Simulation summary

DFT-r2SCAN run on amorphous Cu58Zr42 (remark: a learned potential made the glass) finished: material density = 7.58 g/cm³
r²SCAN+rVV10 run on CaMgSi2O6 glass (remark: a learned potential made the glass) finished: volumetric mass density = 2.77 g/cm³
DFT-PBEsol run on Sm3TiSb5 [P63/mcm] finished: D_calc = 8.16 g/cm³, E_compound − E_competing phases = 7 meV/atom, density of states at the Fermi energy = 0.34 per eV per atom
DFT-r2SCAN run on iron-yttrium-boron glass (67 at.% Fe, 18 at.% Y and 15 at.% B) (remark: a learned potential made the glass) finished: material density = 6.36 g/cm³
r²SCAN+U run on Cu3 O5 W1 [Aem2, #39] finished: D_calc = 6.31 g/cm³, E_compound − E_competing phases = 78 meV/atom
DFT-PBEsol run on Dy1 Ge1 Mn2 Si1 [I4mm, #107] finished: D_calc = 7.959 g/cm³, nearest-neighbor distance averaged over all atoms = 2.474 Å, lattice constant a = 3.876 Å, c-axis lattice parameter = 10.36 Å, mean distance between the dysprosium site and the 16 closest atoms = 3.123 Å
r²SCAN+rVV10 run on amorphous Ti33Bi31Ta24La12 oxide (remark: a learned potential made the glass) finished: material density = 7.06 g/cm³
r²SCAN+U+rVV10 run on Mg1 O5 Sn2 [Cc, #9], non-spin-polarized finished: D_calc = 6.01 g/cm³
DFT-r2SCAN run on B2 Ta1 Zr4 [I4/mcm, #140] finished: D_calc = 7.40 g/cm³, E_compound − E_competing phases = 271 meV/atom, cohesive energy Ec = 6.37 eV/atom, density of states at the Fermi energy = 0.99 per eV per atom
r²SCAN+rVV10 run on Ta16.7Y16.7O66.7 glass (remark: a learned potential made the glass) finished: material density = 6.90 g/cm³
DFT-r2SCAN run on RuBe2H6 [C2/m] finished: D_calc = 2.50 g/cm³, E_compound − E_competing phases = 146 meV/atom, cohesive energy Ec = 3.10 eV/atom
r²SCAN+U run on Cs4FeIrO6 [C2] finished: D_calc = 5.92 g/cm³, E_compound − E_competing phases = 103 meV/atom